We ran r2SCAN+U+rVV10 on MnTcCl6 (space group C2, no. 5) and found that its mean Bader basin volume (Mn) is 11.0 Å³, its mean Bader basin volume (Tc) is 12.3 Å³ and its mean Bader basin volume (Cl) is 28.2 Å³.

When BeO (space group P42/mnm) (-2% uniaxial strain along [110]) is calculated with HSE, the computed smallest direct gap is 9.263 eV, the energy relative to the unstrained cell is 3.244 meV/atom and the uniaxial stress, positive in tension is -7.331 GPa. Experiment gives unstrained BeO (wurtzite, P63mc) a band gap of 10.59 eV.

When Se0.76As0.24 glass is calculated with r2SCAN+rVV10 (remark: a learned potential made the glass; this method failed its lab check; its conductivities tend to be low), the Allen-Feldman thermal conductivity at 300 K is 0.142 W/(m K) and the thermal diffusivity at 300 K is 0.108 mm²/s.

We ran r²SCAN on Mg6Ga2N (space group Fm-3m, no. 225) and found that its interband ε2 (0.5 eV) is 122, its interband ε2 (0.75 eV) is 50, its interband ε2 (1 eV) is 21, its interband ε2 (1.25 eV) is 9.7, its interband ε2 (1.5 eV) is 8.3 and its interband ε2 (2 eV) is 13.